r2SCAN+rVV10, from the optical spectrum gives In₄BiTe₂ (I4₁/amd, no. 141) a Drude plasma energy ħω_p of 3.48 eV.

r2SCAN, from the optical spectrum predicts that Li₁₉Cu₂Zn₃Si₈ (P6̄m2, no. 187) has a Drude plasma energy ħω_p of 3.09 eV.

r2SCAN+rVV10, from the optical spectrum predicts that Sr2NbO4 (I4/mmm) has a Drude plasma energy ħω_p of 3.00 eV.

r2SCAN, from the optical spectrum predicts that LiPd₂PtB (P6̄2m, no. 189) has a Drude plasma energy ħω_p of 5.13 eV.

r2SCAN, from the optical spectrum predicts that MgAg6Sn (P4/mmm) has a Drude plasma energy ħω_p of 7.23 eV.

r2SCAN+rVV10, from the optical spectrum predicts that BaCdBi₂ (I4/mmm, no. 139) has a Drude plasma energy ħω_p of 3.65 eV.

r2SCAN, from the optical spectrum predicts that Hf₃Zn₃C (Fd3̄m, no. 227) has a Drude plasma energy ħω_p of 1.93 eV.